Within rigid-ion Morse (force field), monoclinic SrGe4O9 [C2] is found to have a bulk modulus of 110 GPa.